Formula & Symmetry & Method & Remark & net magnetic moment μ [μB/atom] \\
\hline
Mn1 Se5 Zn4 & Cm & r2SCAN meta-GGA & - & 0.0 \\
Cu8O7 & Cm & r2SCAN meta-GGA & - & 0.0 \\
Bi1 Cu1 Fe1 & P4/nmm & HISS & - & 0.9 \\
Ni2 O4 Sr1 & P2$_{1}$/m & r2SCAN+U & - & 0.3 \\
As6 Ca1 Si4 Zn2 & P3 & r2SCAN meta-GGA & - & 0.0 \\
Br1 Cs2 I5 U1 & I4mm & HSE06 hybrid DFT & - & 0.2 \\
B1 Fe2 Ga1 O5 & Pbam & r2SCAN+U & - & 0.4 \\
K$_{2}$MnF$_{5}$·H$_{2}$O & P2$_{1}$/m & r2SCAN+U & - & 0.0 \\
ScFeO3 & Amm2 & BLYP & not the ground state & 0.9 \\
MoCo3 & I4/mmm & DFT-LDA & - & 0.3 \\
Ge7 Y3 & Cmmm & r2SCAN meta-GGA & - & 0.0 \\
Cu2 Mn1 S4 Sb1 & I$\bar{4}$2m & r2SCAN meta-GGA & - & 0.5 \\